Computed values

TiAu₃LiTe₄ (P4̄3m) was studied in r2SCAN+rVV10, where its E_hull equals 63 meV atom⁻¹, its cohesive energy of the solid equals 3.55 eV per atom, its ρ equals 7.69 g/cm³ and its formation enthalpy with spin-orbit coupling equals -0.431 eV per atom.
TiFr₄Se₄ (I4̄2m) was studied in r2SCAN+rVV10, where its E_hull equals 0.0 meV atom⁻¹, its ρ equals 5.48 g/cm³ and its formation enthalpy with spin-orbit coupling equals -1.422 eV per atom.
Within r2SCAN+U, NaCaMgCrSi4O12 (C2) is found to have an E_hull of 0.0 meV atom⁻¹ and a ρ of 3.43 g/cm³.
Within r2SCAN+rVV10, C₁₀H₁₈Cl₄CoN₂O₂ (P1̄) is found to have an E_hull of 138 meV atom⁻¹, a cohesive energy of the solid of 4.32 eV per atom and a ρ of 1.71 g/cm³.
Ga₄CdSb₄Se (R3m) was studied in r2SCAN+rVV10, where its E_hull equals 7 meV atom⁻¹, its cohesive energy of the solid equals 3.04 eV per atom, its ρ equals 5.59 g/cm³ and its formation enthalpy with spin-orbit coupling equals -0.303 eV per atom.
NiLaTeO₆ (C2) was studied in r2SCAN+U, where its E_hull equals 0.0 meV atom⁻¹, its ρ equals 5.90 g/cm³ and its formation enthalpy with spin-orbit coupling equals -1.973 eV per atom.
K3Co(CN)6 (P21/c) was studied in r²SCAN, where its E_hull equals 49 meV atom⁻¹, its cohesive energy of the solid equals 5.34 eV per atom and its ρ equals 1.92 g/cm³. Experiment gives K3Co(CN)6 (P21/c) a density of 1.88 g/cm³.
Within r2SCAN+rVV10, LuNaFr₂Cl₆ (Fm3̄m) is found to have an E_hull of 0.0 meV atom⁻¹, a ρ of 4.75 g/cm³ and a formation enthalpy with spin-orbit coupling of -2.500 eV per atom.
Within r2SCAN+U, TaNpO₅ (C2/c) is found to have an E_hull of 20 meV atom⁻¹ and a ρ of 8.47 g/cm³.
Within r2SCAN+U, InFeF₃ (I4/mcm) is found to have an E_hull of 70 meV atom⁻¹ and a ρ of 5.16 g/cm³.
Within r2SCAN+U+rVV10, TiCoI₆ (C2/m) is found to have an E_hull of 25 meV atom⁻¹, a ρ of 5.06 g/cm³ and a formation enthalpy with spin-orbit coupling of -0.535 eV per atom.
FeBaBr₄ (I4₁22) was studied in r2SCAN+U+rVV10, where its E_hull equals 90 meV atom⁻¹ and its ρ equals 3.80 g/cm³.
Within r2SCAN+rVV10, TlHIBr (R3m) is found to have an E_hull of 96 meV atom⁻¹, a cohesive energy of the solid of 2.31 eV per atom, a ρ of 4.29 g/cm³ and a formation enthalpy with spin-orbit coupling of -0.354 eV per atom.
Within r²SCAN, ZnAu₄Ba₈ (C2/m) is found to have an E_hull of 60 meV atom⁻¹, a cohesive energy of the solid of 2.90 eV per atom, a ρ of 5.90 g/cm³ and a formation enthalpy with spin-orbit coupling of -0.478 eV per atom.
UOSeI (R3m) was studied in r2SCAN+rVV10, where its E_hull equals 97 meV atom⁻¹, its cohesive energy of the solid equals 5.21 eV per atom, its ρ equals 8.01 g/cm³ and its formation enthalpy with spin-orbit coupling equals -1.982 eV per atom.
Within r²SCAN, HfNaRbF₆ (P3̄1c) is found to have an E_hull of 28 meV atom⁻¹, a cohesive energy of the solid of 5.15 eV per atom, a ρ of 3.90 g/cm³ and a formation enthalpy with spin-orbit coupling of -3.654 eV per atom.